{"formula": "LaKO2", "sg": "#166", "xc": "r2SCAN meta-GGA", "density [g/cm³]": 4.69, "energy above competing phases [meV/atom]": -126, "cohesive energy [eV/atom]": 5.48, "measured": "density = 4.68 g/cm³ (α-NaFeO2 type, powder, directly measured, not X-ray density)"}
{"formula": "La4B7C9", "sg": "Pmm2", "xc": "DFT (PBE)", "density [g/cm³]": 5.32, "energy above competing phases [meV/atom]": 38, "cohesive energy [eV/atom]": 6.93, "states at Fermi level [per eV per atom]": 0.21}
{"formula": "CsC8P", "sg": "#12", "xc": "r2SCAN meta-GGA", "density [g/cm³]": 2.39, "energy above competing phases [meV/atom]": 79, "cohesive energy [eV/atom]": 6.55}
{"formula": "VRbTeO6", "sg": "#1", "xc": "r2SCAN meta-GGA", "density [g/cm³]": 4.71, "energy above competing phases [meV/atom]": 52, "cohesive energy [eV/atom]": 4.58, "states at Fermi level [per eV per atom]": 0.13}
{"formula": "ThCr2Si2-type Co2SrSi2", "xc": "r2SCAN meta-GGA", "density [g/cm³]": 5.26, "energy above competing phases [meV/atom]": -10, "cohesive energy [eV/atom]": 4.57, "states at Fermi level [per eV per atom]": 0.31}
{"formula": "nickel selenite", "sg": "#62", "xc": "r2SCAN meta-GGA", "density [g/cm³]": 5.66, "cohesive energy [eV/atom]": 4.12}
{"formula": "RbCu3Br2Cl2", "sg": "C2", "xc": "r2SCAN meta-GGA", "density [g/cm³]": 3.91, "energy above competing phases [meV/atom]": 40, "cohesive energy [eV/atom]": 3.08}
{"formula": "BeHF3", "sg": "Pnma", "xc": "DFT (PBE)", "density [g/cm³]": 2.31, "energy above competing phases [meV/atom]": 53, "cohesive energy [eV/atom]": 4.41}
{"formula": "TcLi2O3", "sg": "#167", "xc": "r2SCAN meta-GGA", "density [g/cm³]": 5.11, "cohesive energy [eV/atom]": 4.94}
{"formula": "Pt8Li4Cs", "sg": "#187", "xc": "DFT (PBE)", "density [g/cm³]": 10.57, "cohesive energy [eV/atom]": 4.42, "states at Fermi level [per eV per atom]": 0.28}
{"formula": "Zn2NCl", "sg": "#33", "xc": "DFT (PBE)", "density [g/cm³]": 4.19, "cohesive energy [eV/atom]": 2.72}
{"formula": "MnGa3O6", "sg": "P-1", "xc": "DFT (PBE)", "density [g/cm³]": 5.36, "energy above competing phases [meV/atom]": 32, "cohesive energy [eV/atom]": 4.80}
{"formula": "La2CN2F4", "sg": "#166", "xc": "r2SCAN meta-GGA", "density [g/cm³]": 4.93, "energy above competing phases [meV/atom]": 44, "cohesive energy [eV/atom]": 6.19}
{"formula": "GaLu3N", "sg": "#221", "xc": "r2SCAN meta-GGA", "density [g/cm³]": 10.53, "energy above competing phases [meV/atom]": 16, "cohesive energy [eV/atom]": 5.24, "states at Fermi level [per eV per atom]": 0.35}
{"formula": "OsGd2Li", "sg": "#225", "xc": "r2SCAN meta-GGA", "density [g/cm³]": 10.01, "energy above competing phases [meV/atom]": 4, "cohesive energy [eV/atom]": 4.58, "states at Fermi level [per eV per atom]": 0.48}
{"formula": "OsHfSi", "sg": "#46", "xc": "r2SCAN meta-GGA", "density [g/cm³]": 14.12, "cohesive energy [eV/atom]": 7.29, "states at Fermi level [per eV per atom]": 0.26}
{"formula": "ThCr3Cs2O12", "sg": "#155", "xc": "r2SCAN meta-GGA", "density [g/cm³]": 3.93, "energy above competing phases [meV/atom]": 13, "cohesive energy [eV/atom]": 5.20}
{"formula": "InCs3Se3", "sg": "#176", "xc": "r2SCAN meta-GGA", "density [g/cm³]": 3.64, "energy above competing phases [meV/atom]": 82, "cohesive energy [eV/atom]": 2.93}
{"formula": "lithium thiogallate", "sg": "#122", "xc": "vdW-DF3-opt2", "density [g/cm³]": 2.94, "energy above competing phases [meV/atom]": -92, "measured": "LiGaS2 (Pna21): density = 2.94 g/cm³ (calculated X-ray density)"}
{"formula": "SnCuSc", "sg": "#186", "xc": "DFT (PBE)", "density [g/cm³]": 6.48, "energy above competing phases [meV/atom]": -105, "cohesive energy [eV/atom]": 4.15, "states at Fermi level [per eV per atom]": 0.18}
{"formula": "Nb5Pt3", "sg": "C2", "xc": "DFT (PBE)", "density [g/cm³]": 12.71, "energy above competing phases [meV/atom]": 53, "cohesive energy [eV/atom]": 6.92, "states at Fermi level [per eV per atom]": 0.84}
{"formula": "RbLi2Sb", "sg": "Fm-3m", "xc": "r²SCAN+rVV10", "density [g/cm³]": 3.67, "cohesive energy [eV/atom]": 2.27}
{"formula": "Rh3Zn5", "sg": "Pnma", "xc": "r²SCAN+rVV10", "density [g/cm³]": 9.95, "energy above competing phases [meV/atom]": 5, "cohesive energy [eV/atom]": 3.67, "states at Fermi level [per eV per atom]": 0.23}
{"formula": "Zr4CSb2", "sg": "#139", "xc": "r2SCAN meta-GGA", "density [g/cm³]": 6.99, "cohesive energy [eV/atom]": 5.78, "states at Fermi level [per eV per atom]": 0.65}